Computed values

| Formula | Symmetry | System | Theory | Remark | Result |
|---|---|---|---|---|---|
| hexagonal La2O3 | P-3m1, no. 164 | La-site Fe (FeLa) | r²SCAN with HSE06 band edges | further charges may be stable | emission FWHM at 300 K for hole capture in charge state -1 0.71 eV |
| K2Te3 | Pnma, no. 62 | Te-site F (FTe), 4c lattice site at (0.24, 0.25, 0.79) in reduced coordinates | r²SCAN+rVV10 with HSE06 band edges | - | emission FWHM at 300 K for electron capture in charge state 0 0.32 eV |
| alpha-PtO2 | P6_3mc, no. 186 | Cu interstitial (Cu_i) | r²SCAN+rVV10 with HSE06 band edges | further charges may be stable | emission FWHM at 300 K for hole capture in charge state 0 0.48 eV |
| ordered Mg0.75Zn0.25Te | P-43m, no. 215 | Mg-site vanadium | r²SCAN+rVV10 with HSE06 band edges | - | emission FWHM at 300 K for electron capture in charge state +1 0.30 eV |